First-principles data

[PBEsol] orthorhombic NaTcO3 (Pnma, no. 62): volume of the unit cell (Z = 4) = 219.8 Å³
[r²SCAN] GaAl2N2P (Cm): volume of the unit cell (12 atoms) = 160.9 Å³
[MACE-MPA-0 (machine-learned potential)] tetragonal Mn4Co3Ni (P4/mmm, no. 123): volume of the unit cell = 96.68 Å³, number of formula units Z = 1, volume per atom = 12.09 Å³
[r²SCAN] orthorhombic InGa4N5 (Imm2, no. 44): volume of the unit cell (20 atoms) = 242.5 Å³
[PBEsol] tetragonal BeCu2PbSe4 (I-42m, no. 121): volume of the unit cell (16 atoms) = 347.7 Å³
[PBE] orthorhombic CaBeF4 (Cmcm, no. 63): volume of the unit cell = 336.0 Å³, number of formula units Z = 4
[rev-vdW-DF2] orthorhombic RbH2SI (Pmma, no. 51): volume of the unit cell = 315.2 Å³, number of atoms in the cell = 10, volume per atom = 31.52 Å³
[r²SCAN] Nb4Mn6NiBe (P-3m1): volume of the unit cell (12 atoms) = 168.5 Å³
[r²SCAN] orthorhombic NaAgLuF5 (C2221, no. 20): volume of the unit cell (Z = 4) = 450.9 Å³
[r²SCAN] cubic InTe (Fm-3m, no. 225): volume of the unit cell (8 atoms) = 241.9 Å³, volume per atom = 30.24 Å³
[r2SCAN+U] TaWO5 (C2/c): volume of the unit cell (28 atoms) = 340.5 Å³
[r2SCAN+U] cubic Li4CrCl6F (F-43m, no. 216): volume of the unit cell = 1017 Å³, number of formula units Z = 4, volume per atom = 21.18 Å³
[r²SCAN] cubic K3TlF4 (Pm-3m, no. 221): volume of the unit cell = 157.0 Å³, number of atoms in the cell = 8, volume per atom = 19.62 Å³
[r²SCAN] orthorhombic Ta3Fe3AlSi5 (Immm, no. 71): volume of the unit cell = 630.2 Å³, number of atoms in the cell = 48
[PET-OMat-S (machine-learned potential)] hexagonal Y2Ir6AlB3 (P-6m2, no. 187): volume of the unit cell (12 atoms) = 174.9 Å³, volume per atom = 14.57 Å³
[LDA] tetragonal Mo2RhCo (P4/mmm, no. 123): volume of the unit cell (Z = 1) = 52.44 Å³